Calculated properties

Y3PS3 in R3c, no. 161 was studied in r2SCAN+rVV10, where its density equals 4.50 g/cm³, its energy above competing phases equals 45 meV/atom and its cohesive energy equals 5.91 eV/atom. NiAs (nickel arsenide) in P6_3/mmc, no. 194 (cell parameters taken from NiSb) was studied in DFT-r2SCAN, where its density of states within about 0.2 eV of the Fermi level equals 0.716 states/eV per atom, its mean Fermi velocity equals 4.869 10⁵ m/s, its spin polarisation near the Fermi level equals -5.87 % and its largest spin moment on one atom equals 0.089 μB. Nb5Ir5Ga3As2 in I-4m2 was studied in DFT-r2SCAN, where its net magnetic moment equals 0.00 μB/atom. Within DFT (LDA), InBN2 in P-4m2, no. 115 (remark: doubtful) is found to have a mean electronic relative permittivity of 7.758 and a long-wavelength refractive index (mean over directions) of 2.785. Within DFT-PBE, HfNbB4 in Pmmm is found to have a volume of 9.6 Å³/atom. Within r2SCAN+rVV10, Zn2(NH2)F3 in P2221 is found to have a shear modulus of 8.5 GPa and a Young's modulus of 22.7 GPa. Within RPBE, zinc-blende ZnO (+0.75% (001) biaxial strain) is found to have a computed smallest direct gap of 0.632 eV. In the lab, unstrained ZnO (zinc blende, F-43m) shows a band gap of 3.27 eV. An atomically thin sheet of 4H(b)-tantalum diselenide (thickness 1 layer) was studied in PBE+D3(BJ), where its cleavage energy equals 0.68 J/m2.